Within HSE06, a neutral ruthenium-site vacancy (V(Ru)) (4-fold site) in Lu₄Ru₇Ge₆ (Im3̄m) (34-atom supercell, referenced to the pure elements) (remark: doubtful: it includes the strain energy of another functional's geometry) is found to have a ΔEf of 1.92 eV. A neutral Mg vacancy in MgZnAl4O8 (R3m) (56-atom cell, from the pure elements) was studied in PET-OMat-S (machine-learned potential), where its ΔEf equals 8.04 eV. Within PBEsol, neutral carbon at an interstitial site (Cᵢ) in MgPt₂Ga (P6₃/mmc) (32-atom supercell, referenced to the pure elements) is found to have a ΔEf of 2.55 eV. A neutral tin-site vacancy (V(Sn)) in Zr₆Sn₂O (P4/mnc) (36-atom supercell, referenced to the pure elements) was studied in HSE06 (remark: doubtful: it includes the strain energy of another functional's geometry), where its ΔEf equals 4.31 eV.